DFT results

## GeSiSe$_3$ (C2/m)
HSE06 with spin-orbit coupling, on the junction's k-mesh results
calculated band gap of the junction material with spin-orbit coupling: 1.54 eV

## KLaVS$_4$ (P$\bar{1}$)
r²SCAN+rVV10 results
shortest V–S bond length: 2.17 Å
shortest La–S bond length: 2.92 Å
shortest K–S bond length: 3.21 Å

## Ru$_7$Si$_8$ (R3)
derived from the RPA on the volume (on r²SCAN's orbitals) results
density (RPA): 7.64 g cm⁻³

## melt-quenched amorphous Ge$_9$Se$_{91}$ (at.%)
r²SCAN+rVV10 results
remark: a learned potential made the glass
high-frequency relative permittivity (ε$_∞$): 6.89
static dielectric constant (electronic + ionic): 9.29

## C14H21NO4 (P-1)
r²SCAN+rVV10 results
incompressibility: 12 GPa

## Ta$_2$Co$_3$Cu (R$\bar{3}$m), +2.25% shear, axes [0001] and [1$\bar{1}$00]
r²SCAN results
nearest-neighbor distance averaged over all atoms: 2.473 Å
shortest Co nearest-neighbour distance: 2.327 Å
longest center-to-vertex distance in the Co coordination polyhedron: 2.392 Å

## BaAgScS$_3$ (Pnma)
r²SCAN results
stiffness coefficient c$_{44}$: 36.9 GPa
stiffness coefficient c$_{55}$: 15.5 GPa
stiffness coefficient c$_{66}$: 37.8 GPa

## Ca$_7$Ge$_2$NbN$_9$ (P2$_1$/m)
r²SCAN results
average electron effective mass: 0.87 mₑ